DFT results

DFT (r2SCAN) gives La$_{5}$Pd (#65) a ΔE$_{hull}$ of 68 meV atom⁻¹, an E$_{coh}$ of 4.19 eV atom⁻¹, an electronic DOS g(E$_{F}$) of 1.23 per eV per atom, a bare Sommerfeld coefficient of 17.46 mJ/(mol K²) and a mass per unit volume of 6.63 g/cc. DFT (r2SCAN) gives YbCoH4 (Cmcm) a ΔE$_{hull}$ of 0.0 meV atom⁻¹, an E$_{coh}$ of 3.17 eV atom⁻¹, an electronic DOS g(E$_{F}$) of 0.63 per eV per atom, a bare Sommerfeld coefficient of 8.94 mJ/(mol K²), a mass per unit volume of 7.98 g/cc and a DFT+SOC formation energy of -0.499 eV atom⁻¹. DFT (r2SCAN) predicts that Ti5MoGa2 (P-4m2) has a ΔE$_{hull}$ of 58 meV atom⁻¹, an E$_{coh}$ of 4.67 eV atom⁻¹, an electronic DOS g(E$_{F}$) of 0.93 per eV per atom, a bare Sommerfeld coefficient of 17.60 mJ/(mol K²) and a mass per unit volume of 6.19 g/cc. DFT (r2SCAN) predicts that Sc$_{3}$Zr$_{3}$IrTe$_{2}$ (#189) has a ΔE$_{hull}$ of 80 meV atom⁻¹, an E$_{coh}$ of 5.33 eV atom⁻¹, an electronic DOS g(E$_{F}$) of 0.94 per eV per atom, a bare Sommerfeld coefficient of 19.89 mJ/(mol K²), a mass per unit volume of 7.35 g/cc and a DFT+SOC formation energy of -0.791 eV atom⁻¹. r2SCAN+rVV10 predicts that SrHfSb2 (R3m) has a ΔE$_{hull}$ of 53 meV atom⁻¹, an E$_{coh}$ of 4.43 eV atom⁻¹, an electronic DOS g(E$_{F}$) of 0.21 per eV per atom, a bare Sommerfeld coefficient of 2.00 mJ/(mol K²), a mass per unit volume of 7.06 g/cc and a DFT+SOC formation energy of -0.880 eV atom⁻¹. PBEsol+DMFT gives Nb$_{3}$Pd$_{2}$Al$_{3}$ (#189) a γ of 18.568 mJ/(mol K²). DFT (r2SCAN) predicts that CuAu$_{6}$Zn$_{8}$ (#148) has a ΔE$_{hull}$ of 34 meV atom⁻¹, an E$_{coh}$ of 2.59 eV atom⁻¹, an electronic DOS g(E$_{F}$) of 0.30 per eV per atom, a bare Sommerfeld coefficient of 10.6 mJ/(mol K²), a mass per unit volume of 11.48 g/cc and a DFT+SOC formation energy of -0.192 eV atom⁻¹. DFT-PBEsol gives PbGeSi4 (Imm2) a lowest zone-centre optic mode frequency (negative when imaginary) of 53.88 cm⁻¹, a directionally averaged linear coefficient of thermal expansion (CTE) at 300 K of 3.268 ppm/°C, a Grüneisen parameter at 300 K of 0.453, a Cp (300 K) of 129.90 J/(mol K) and an entropy at 298.15 K of 168.48 J/(mol K). DFT (r2SCAN) gives Y$_{4}$AlSn$_{3}$ (#25) a ΔE$_{hull}$ of 44 meV atom⁻¹, an E$_{coh}$ of 4.51 eV atom⁻¹, an electronic DOS g(E$_{F}$) of 0.57 per eV per atom, a bare Sommerfeld coefficient of 10.72 mJ/(mol K²), a mass per unit volume of 5.68 g/cc and a DFT+SOC formation energy of -0.781 eV atom⁻¹. DFT (r2SCAN) gives Sc$_{12}$Cu$_{6}$Ga (#204) a ΔE$_{hull}$ of 45 meV atom⁻¹, an E$_{coh}$ of 4.15 eV atom⁻¹, an electronic DOS g(E$_{F}$) of 0.48 per eV per atom, a bare Sommerfeld coefficient of 21.7 mJ/(mol K²) and a mass per unit volume of 4.39 g/cc. DFT (r2SCAN) gives ScZrRhIr (#216) a ΔE$_{hull}$ of 34 meV atom⁻¹, an E$_{coh}$ of 6.57 eV atom⁻¹, an electronic DOS g(E$_{F}$) of 0.62 per eV per atom, a bare Sommerfeld coefficient of 5.88 mJ/(mol K²), a mass per unit volume of 10.4 g/cc and a DFT+SOC formation energy of -0.992 eV atom⁻¹. PBEsol+DMFT predicts that Ir$_{2}$RhAl$_{3}$ (#65) (biaxial ε$_{∥}$ = +2%, (001) plane) has a γ of 6.552 mJ/(mol K²). DFT (r2SCAN) predicts that Y$_{2}$RhSnSi (#12) has a ΔE$_{hull}$ of 45 meV atom⁻¹, an E$_{coh}$ of 5.31 eV atom⁻¹, an electronic DOS g(E$_{F}$) of 0.52 per eV per atom, a bare Sommerfeld coefficient of 6.10 mJ/(mol K²), a mass per unit volume of 6.52 g/cc and a DFT+SOC formation energy of -0.991 eV atom⁻¹. PBEsol+DMFT gives Z-phase NbCrN (+1% strain applied along the [001] axis) a γ of 2.889 mJ/(mol K²). r2SCAN+rVV10 gives Sr$_{2}$AgP (#63) a ΔE$_{hull}$ of 150 meV atom⁻¹, an E$_{coh}$ of 3.39 eV atom⁻¹, an electronic DOS g(E$_{F}$) of 0.15 per eV per atom, a bare Sommerfeld coefficient of 1.44 mJ/(mol K²) and a mass per unit volume of 4.09 g/cc. first-order quasi-harmonic phonons in HSE06 (with r2SCAN's k-mesh correction) gives ordered Mg$_{0.25}$Zn$_{0.75}$Se (#215) an α$_{L}$ (directional avg., 300 K, HSE06) of 7.6 ppm/°C, a mean linear thermal expansion coefficient from 300 to 1000 K calculated with HSE06 of 8.1 ppm/°C, a mode-averaged Gruneisen parameter ⟨γ⟩ from HSE06 at T = 300 K of 0.81, an isochoric temperature derivative of pressure at 300 K from the HSE06 hybrid functional of 1.31 MPa/K, a Reuss bulk modulus B$_{R}$ at 300 K (HSE06) of 56.7 GPa and a specific heat at constant pressure at 300 K calculated with HSE06 of 47.2 J/(mol K).